First-principles data

Sn2Zn2As3P in C2 was studied in LC-ωPBE, where its unit cell volume equals 374.0 Å³ and its number of atoms in the cell equals 16.

VWSi in I4mm was studied in PBE, where its unit cell volume equals 83.97 Å³, its number of formula units Z equals 2 and its volume per atom equals 13.99 Å³.

Within r2SCAN, Pt3Y5 in I4/mcm is found to have a unit cell volume of 777.0 Å³ and a number of atoms in the cell of 32.

SnPb4SeTe4 in R3m was studied in PET-OMAD-S (machine-learned potential), where its unit cell volume (hexagonal axes) equals 957.6 Å³ and its number of formula units Z equals 3.